We ran PBEsol+DMFT on the HfIrCoAl (110) surface in F-43m (6.5 Å film) and found that its Sommerfeld coefficient γ is 8.364 mJ/(mol K²).
When La2RhSe in R-3m is calculated with r2SCAN+rVV10, the formation energy relative to the convex hull is 73 meV atom⁻¹, the cohesive energy of the solid is 5.70 eV per atom, the N(E_F) is 0.61 per eV per atom, the bare Sommerfeld coefficient is 5.76 mJ/(mol K²) and the crystallographic density D_x is 6.97 g cm⁻³.
When Hf2NbC2 in C2/c is calculated with r2SCAN, harmonic, the r2SCAN ratio of the top to the bottom of the first phonon gap (1 if gapless) is 1.97, the zero-point energy (r2SCAN) is 60.9 meV atom⁻¹ and the r2SCAN phonon entropy S_ph(298 K) is 113.0 J/(mol K).
We ran r²SCAN on La2Pd4CuSn3 in P-4m2 and found that its formation energy relative to the convex hull is 36 meV atom⁻¹, its cohesive energy of the solid is 4.55 eV per atom, its N(E_F) is 0.57 per eV per atom, its bare Sommerfeld coefficient is 13.4 mJ/(mol K²), its crystallographic density D_x is 8.56 g cm⁻³ and its ΔE_f with SOC is -0.752 eV per atom.
We ran PBEsol+DMFT on Pd4SnBi in F-43m (on the lattice of Ag4SnBi) and found that its Sommerfeld coefficient γ is 25.122 mJ/(mol K²).
We ran PBEsol+DMFT on CrW3C2N2 in P3m1 and found that its Sommerfeld coefficient γ is 7.192 mJ/(mol K²).
When NiS2 in P63mc is calculated with PBEsol+DMFT, the Sommerfeld coefficient γ is 3.099 mJ/(mol K²).
We ran r²SCAN on Zr2TiGa2 in P4/mbm and found that its formation energy relative to the convex hull is 4 meV atom⁻¹, its cohesive energy of the solid is 4.96 eV per atom, its N(E_F) is 0.65 per eV per atom, its bare Sommerfeld coefficient is 7.60 mJ/(mol K²) and its crystallographic density D_x is 6.46 g cm⁻³.
We ran PBEsol+DMFT on Ti2WGe2Si4 in C222 and found that its Sommerfeld coefficient γ is 6.237 mJ/(mol K²).
When CoNi4Al3 in Cmmm is calculated with PBEsol+DMFT, the Sommerfeld coefficient γ is 12.048 mJ/(mol K²).
We ran r²SCAN on Ag3Sn with 2/6 of the Sn sublattice occupied by Pb and found that its volume change on formation from the elements is -4.63 %, its ΔH_f is 0.0138 eV/atom and its reaction energy for formation from competing phases is 0.023 eV/atom.
We ran PBEsol+DMFT on FePtSe4 in P2_1/c (on the lattice of FeNiSe4) and found that its Sommerfeld coefficient γ is 12.882 mJ/(mol K²).
When hcp Ru in P63/mmc (+1.5% uniaxial strain along [0001]) is calculated with PBEsol+DMFT, the Sommerfeld coefficient γ is 2.254 mJ/(mol K²). In the lab, unstrained Ru (P63/mmc) shows a Sommerfeld coefficient of 3 mJ/(mol K²).
When Magnéli phase V8O15 is calculated with r²SCAN, the formation energy relative to the convex hull is 1 meV atom⁻¹, the cohesive energy of the solid is 6.13 eV per atom, the N(E_F) is 0.27 per eV per atom, the bare Sommerfeld coefficient is 14.7 mJ/(mol K²) and the crystallographic density D_x is 4.71 g cm⁻³.
When a-Si0.42Ge0.27Se0.26Te0.05 is calculated with r2SCAN+rVV10 (remark: a learned potential made the glass), the S_vib at room temperature is 3.72 k_B per atom and the vibrational zero-point energy is 41.4 meV atom⁻¹.
When Y2ScPdGa3Ge2 in Amm2 is calculated with r²SCAN, the formation energy relative to the convex hull is 20 meV atom⁻¹, the cohesive energy of the solid is 4.44 eV per atom, the N(E_F) is 0.41 per eV per atom, the bare Sommerfeld coefficient is 8.82 mJ/(mol K²) and the crystallographic density D_x is 6.61 g cm⁻³.
When cubic perovskite SrNbO3 in Pm-3m (at 10 GPa) is calculated with PBEsol+DMFT, the Sommerfeld coefficient γ is 3.725 mJ/(mol K²).
We ran r²SCAN on La2Cu3Zn2 in C2/m and found that its formation energy relative to the convex hull is 55 meV atom⁻¹, its cohesive energy of the solid is 3.43 eV per atom, its N(E_F) is 0.70 per eV per atom, its bare Sommerfeld coefficient is 11.48 mJ/(mol K²) and its crystallographic density D_x is 6.86 g cm⁻³.
When Y3Co in Pnma is calculated with r²SCAN, the formation energy relative to the convex hull is 28 meV atom⁻¹, the cohesive energy of the solid is 4.30 eV per atom, the N(E_F) is 0.98 per eV per atom, the bare Sommerfeld coefficient is 9.24 mJ/(mol K²) and the crystallographic density D_x is 5.12 g cm⁻³.
We ran r²SCAN on Ca3Cd2Ga in P-3m1 and found that its formation energy relative to the convex hull is 14 meV atom⁻¹, its cohesive energy of the solid is 2.29 eV per atom, its N(E_F) is 0.51 per eV per atom, its bare Sommerfeld coefficient is 7.14 mJ/(mol K²) and its crystallographic density D_x is 4.32 g cm⁻³.
When Ba2LaAg5S6 in C2/m is calculated with r²SCAN, the heat capacity at constant volume (50 K) is 151 J/(mol K), the heat capacity at constant volume (100 K) is 249 J/(mol K), the heat capacity at constant volume (200 K) is 315 J/(mol K), the heat capacity at constant volume (298 K) is 333 J/(mol K), the heat capacity at constant volume (600 K) is 344 J/(mol K) and the heat capacity at constant volume (1000 K) is 347 J/(mol K).
We ran r²SCAN on KFeTaS3 in P21/m and found that its formation energy relative to the convex hull is 17 meV atom⁻¹, its cohesive energy of the solid is 4.88 eV per atom, its N(E_F) is 0.04 per eV per atom, its bare Sommerfeld coefficient is 0.54 mJ/(mol K²), its crystallographic density D_x is 5.01 g cm⁻³ and its ΔE_f with SOC is -1.153 eV per atom.
When Pd3B in Pnma is calculated with a learned potential, harmonic, at constant volume, without any electrons' part, on a structure that the potential relaxed and DFT didn't, the harmonic phonon heat capacity at 298 K calculated with a machine-learned potential is 89.2 J/(mol K).
When Au2NiSn in R3m (+1.8% shear strain between [1-100] and [0001]) is calculated with PBEsol+DMFT, the Sommerfeld coefficient γ is 7.020 mJ/(mol K²).